When Pt2Mo-type VNi2 (Immm) (-1.6% biaxial strain in the (010) plane) is calculated with HSE12s, the density of states within about 0.2 eV of the Fermi level is 0.572 states/eV per atom, the mean Fermi velocity is 5.333 10⁵ m/s, the energy relative to the unstrained cell is 4.101 meV/atom and the mean in-plane stress, positive in tension is -4.145 GPa. We ran HSE on N substituting for O (site 5 of 5) in SrBiAsO5 (P-1) (1 in 30) and found that its calculated widest gap near the Fermi level is 2.397 eV, its calculated gap between filled and empty levels is 1.998 eV, its net spin moment of the cell is 1 μB and its largest spin moment on one atom is 0.582 μB.